DFT results

1. Ba2HfZrS6 (Fm-3m), holes: r2SCAN + spin-orbit coupling (remark: The undoped crystal's own electrons and holes change the coefficient by 10 μV/K or more up to 10¹⁹ per cm³ at 900 K, and the second set's often at heavier doping and lower temperature too. Those values, of which some even have their sign reversed, hang on the gap, and on giving electrons and holes the same relaxation time. r2SCAN usually makes a gap too narrow. HSE06 gives these bands a gap of 1.25 eV) highest power factor over relaxation time (300 K) 24 ×10¹⁰ W/(m K² s), highest power factor over relaxation time (600 K) 56 ×10¹⁰ W/(m K² s), highest power factor over relaxation time (900 K) 86 ×10¹⁰ W/(m K² s)
2. Ca₂NH (calcium nitride hydride) (#227), electron carriers: HSE06 + spin-orbit coupling highest power factor over relaxation time (with a coefficient of at least 100 microvolt per K, 600 K) 16 ×10¹⁰ W/(m K² s)